DFT results

## MgZr$_6$Al [No. 123]
PET-OMat-S (machine-learned potential) results
C$_{44}$: 52.79 GPa
Hill-averaged Poisson ratio: 0.281
longitudinal sound speed in the polycrystalline material: 4.989 km s⁻¹
v$_t$ (polycrystal): 2.753 km s⁻¹
Debye temperature from elastic constants: 327.3 K

## Cu$_2$MnGeS$_4$ [No. 121]
PBEsol results
volume: 18.5 Å³/atom

## Fd-3m ZnAl2S4(111) on R-3m Bi2Se3(0001)
r2SCAN+rVV10 with HSE06 band edges results
E$_v$(ZnAl$_2$S$_4$) - E$_v$(Bi$_2$Se$_3$): 0.260 eV
E$_c$(ZnAl$_2$S$_4$) - E$_c$(Bi$_2$Se$_3$): 3.45 eV

## ZrVO$_4$ [No. 13], (11$\bar{1}$) surface, top layer O, then 2 O
r2SCAN+U results
E − E$_{VBM}$ of occupied surface states: 0.11 eV
mean tensile surface stress (τ$_{11}$ + τ$_{22}$)/2: 3.2 N/m

## Y2NiZn [P4/mmm], (110) surface, 4.8 Å film
r²SCAN results
surface energy σ: 1.11 J m-2

## Rh$_5$Al$_6$ [No. 71]
r²SCAN results
n(Rh 4d) per atom summed over filled states: 8.5
rhodium 4d band centre (filled states only, Fermi level at zero): -3.25 eV
n(Al 3p) per atom summed over filled states: 2.0
aluminum 3p band centre (filled states only, Fermi level at zero): -4.24 eV

## Ag2ZnSiS4 [Pc]
r²SCAN results
modulus of elasticity in shear: 20 GPa
Young's modulus: 56 GPa

## CaAu2Zn9 [I41/amd]
r²SCAN results
volume: 16.3 Å³/atom